When zinc beryllium oxide (ZnBe₂O₃) in No. 36 is calculated with r2SCAN, the electrons' distance to the next band at their edge is 3.64 eV, the holes' least distance to the next band, among the states near their edge is 0.00 eV, the hole mass in the lightest direction is 0.93 mₑ, the hole mass in the heaviest direction is 6.94 mₑ, the distance from the holes' edge to the other spin's is 0.00 eV and the holes' distance to the next band at their edge is 0.05 eV.